| Compound | Space group | Functional | Result |
|---|---|---|---|
| Hf₅P₂Te₄ | R-3m | r2SCAN+rVV10 | energy above the ground-state hull 45 meV per atom; cohesive energy 5.68 eV atom⁻¹; total DOS at the Fermi energy 0.24 per eV per atom; γ_band 6.3 mJ/(mol K²); ρ 9.67 g cm⁻³; E_form (SOC) -1.081 eV atom⁻¹ |
| La-Zn compound La₁₃Zn₂ | P-1 | r2SCAN | energy above the ground-state hull 19 meV per atom; cohesive energy 3.68 eV atom⁻¹; total DOS at the Fermi energy 1.17 per eV per atom; γ_band 41.5 mJ/(mol K²); ρ 6.15 g cm⁻³ |
| Hf₄V₂C₃S₃ | C2/c | r2SCAN | energy above the ground-state hull 80 meV per atom; cohesive energy 6.78 eV atom⁻¹; total DOS at the Fermi energy 0.27 per eV per atom; γ_band 7.7 mJ/(mol K²); ρ 9.43 g cm⁻³; E_form (SOC) -1.237 eV atom⁻¹ |
| Sr-Mg-Ag compound SrMg₄Ag₅ | P4/mmm | r2SCAN | energy above the ground-state hull 57 meV per atom; cohesive energy 2.47 eV atom⁻¹; total DOS at the Fermi energy 0.41 per eV per atom; γ_band 9.7 mJ/(mol K²); ρ 6.00 g cm⁻³ |
| Y₄GeSb₂Te | P2/m | r2SCAN+rVV10 | energy above the ground-state hull 33 meV per atom; cohesive energy 5.08 eV atom⁻¹; total DOS at the Fermi energy 0.15 per eV per atom; γ_band 2.80 mJ/(mol K²); ρ 5.84 g cm⁻³; E_form (SOC) -1.384 eV atom⁻¹ |
| La₂Zn₄InSi₃ (lanthanum zinc indium silicide) | P-4m2 | r2SCAN | energy above the ground-state hull 60 meV per atom; cohesive energy 3.46 eV atom⁻¹; total DOS at the Fermi energy 0.28 per eV per atom; γ_band 6.6 mJ/(mol K²); ρ 6.23 g cm⁻³ |
| Pd₁₂ZnSb₃ (palladium zinc antimonide) | P4/mmm | r2SCAN | energy above the ground-state hull 32 meV per atom; cohesive energy 4.03 eV atom⁻¹; total DOS at the Fermi energy 0.28 per eV per atom; γ_band 10.6 mJ/(mol K²); ρ 11.2 g cm⁻³; E_form (SOC) -0.377 eV atom⁻¹ |
| CaPt₂Ge (calcium platinum germanide) | Cmcm | r2SCAN | energy above the ground-state hull 90 meV per atom; cohesive energy 5.15 eV atom⁻¹; total DOS at the Fermi energy 0.40 per eV per atom; γ_band 3.80 mJ/(mol K²); ρ 11.49 g cm⁻³; E_form (SOC) -0.790 eV atom⁻¹ |
| Mg2Pd8Si | Immm | r2SCAN | energy above the ground-state hull 48 meV per atom; cohesive energy 4.22 eV atom⁻¹; total DOS at the Fermi energy 0.29 per eV per atom; γ_band 7.6 mJ/(mol K²); ρ 9.15 g cm⁻³ |
| La2NiIr3Sb4 | P-4m2 | r2SCAN | energy above the ground-state hull 26 meV per atom; cohesive energy 5.15 eV atom⁻¹; total DOS at the Fermi energy 0.64 per eV per atom; γ_band 15.2 mJ/(mol K²); ρ 10.71 g cm⁻³; E_form (SOC) -0.734 eV atom⁻¹ |
| La-Mn-In compound LaMnIn₄ | Pmma | r2SCAN | energy above the ground-state hull 75 meV per atom; cohesive energy 3.13 eV atom⁻¹; total DOS at the Fermi energy 0.33 per eV per atom; γ_band 4.68 mJ/(mol K²); ρ 7.38 g cm⁻³ |
| Ni-Rh-Pt compound Ni₃RhPt₁₂ | P4/mmm | r2SCAN | energy above the ground-state hull 13 meV per atom; cohesive energy 5.54 eV atom⁻¹; total DOS at the Fermi energy 1.25 per eV per atom; γ_band 47.0 mJ/(mol K²); ρ 18.79 g cm⁻³; E_form (SOC) -0.063 eV atom⁻¹ |
| Ag₄Cl₂F₃ | C2/c | r2SCAN | energy above the ground-state hull 44 meV per atom; cohesive energy 2.80 eV atom⁻¹; total DOS at the Fermi energy 0.29 per eV per atom; γ_band 6.21 mJ/(mol K²); ρ 5.22 g cm⁻³ |
| BaNiSi₂ (barium nickel silicide) | R-3m | r2SCAN | energy above the ground-state hull 41 meV per atom; cohesive energy 4.54 eV atom⁻¹; total DOS at the Fermi energy 0.42 per eV per atom; γ_band 3.92 mJ/(mol K²); ρ 5.09 g cm⁻³ |
| Sc₆SiP₂Te₃ | C2/m | r2SCAN | energy above the ground-state hull 33 meV per atom; cohesive energy 4.95 eV atom⁻¹; total DOS at the Fermi energy 0.38 per eV per atom; γ_band 10.8 mJ/(mol K²); ρ 4.61 g cm⁻³; E_form (SOC) -1.412 eV atom⁻¹ |
| Y-Ni-Ga compound Y₃Ni₃Ga₈ | Cm | r2SCAN | energy above the ground-state hull 62 meV per atom; cohesive energy 4.10 eV atom⁻¹; total DOS at the Fermi energy 0.44 per eV per atom; γ_band 14.6 mJ/(mol K²); ρ 6.91 g cm⁻³ |